First-principles data

According to r²SCAN, monoclinic MgCdSnSeS2 in Cm, no. 8 has a cell volume of 524.8 Å³ and a number of atoms in the cell of 24.
According to r2SCAN+D3(BJ), C4O2S4 in P21/c has a unit-cell volume of 333.5 Å³ and a number of atoms in the cell of 20.
According to GGA-PBEsol, trigonal Sc3N2 in P-3m1, no. 164 has a unit cell volume of 69.08 Å³ and a number of formula units Z of 1.
At the PET-MAD-S 1.6 (machine-learned potential) level, rhombohedral Zn7S5SeTe in R3m, no. 160 shows a unit cell volume (hexagonal axes) of 891.9 Å³ and a number of formula units Z of 3.
At the GGA-PBE level, trigonal LiNbO2 in P-3m1, no. 164 shows a cell volume V (Z = 4) of 176.4 Å³ and a volume per atom of 11.02 Å³.
According to r2SCAN+rVV10, tetragonal CdSnO2 in P4mm, no. 99 has a unit cell volume (4 atoms) of 66.53 Å³ and a volume per atom of 16.63 Å³.
At the GGA-PBE level, hexagonal TiTaAlC in P6_3mc, no. 186 shows a unit cell volume (8 atoms) of 113.3 Å³.
According to LAK, cubic KRuO3 in Pm-3m, no. 221 has a unit cell volume (Z = 1) of 59.84 Å³.
According to PET-OMat-S (machine-learned potential), cubic VNi2Pb in Fm-3m, no. 225 has a conventional cell volume (Z = 4) of 232.7 Å³ and a volume per atom of 14.54 Å³.
According to GGA-PBE, tetragonal MgO in P4_2/mnm, no. 136 has a unit-cell volume (Z = 4) of 102.1 Å³.
According to LDA, monoclinic B2AsP in Cm, no. 8 has a conventional cell volume (Z = 4) of 196.5 Å³.
According to revTPSS, K2AgVS4 in Fddd has a unit-cell volume (64 atoms) of 1703 Å³.